Simulation summary

| crystal | space group | measured | method | calculated direct gap Eg^dir [eV] | calculated SOC-corrected band gap [eV] | crystallographic density Dx [g/cm3] | energy relative to competing phases [meV atom⁻¹] |
|---|---|---|---|---|---|---|---|
| yttrium disulfide | P21/c | YS2 (phase not stated): density = 4.35 g/cm³ (x-ray) | HSE06 | 1.97 | 1.11 | 4.23 | 34 |